Calculated properties

Sr2CuRuO6 (I4/m) by r2SCAN+U → Sr 4d PDOS at E_F (states/eV/Sr atom) 0.071, Cu 3d PDOS at E_F (states/eV/Cu atom) 0.10, Ru 4d PDOS at E_F (states/eV/Ru atom) 1.73, O 2p PDOS at E_F (states/eV/O atom) 0.44
GePS2Y4 (#10) by DFT (r2SCAN) → Y 4d PDOS at E_F (states/eV/Y atom) 0.33, Ge 4s PDOS at E_F (states/eV/Ge atom) 0.001, Ge 4p PDOS at E_F (states/eV/Ge atom) 0.11, P 3p PDOS at E_F (states/eV/P atom) 0.057, S 3p PDOS at E_F (states/eV/S atom) 0.047